Calculated properties

r2SCAN run on rhombohedral Y6IO12 (R-3) finished: average Bader charge of Y = 2.24 e, average Bader charge of I = 2.95 e, average Bader charge of O = -1.37 e
r2SCAN run on Pb5HgSe6 (C2/m), +1.5% biaxial strain in the (001) plane finished: energy difference ΔE with respect to the unstrained lattice = 2.527 meV/atom, average in-plane stress (tensile positive) = 0.955 GPa
r2SCAN run on PdAuZn (I4mm) finished: compression modulus = 153 GPa
r2SCAN+U+rVV10 run on tetragonal (NH4)2MnCl4·2H2O (I-42m) finished: theoretical bandgap = 4.4 eV